Within DFT (PBEsol), Ni₂SiO₄ (space group Fd3̄m, cubic) (remark: doubtful) is found to have a hole effective mass (harmonic mean over directions) of 1.455 mₑ.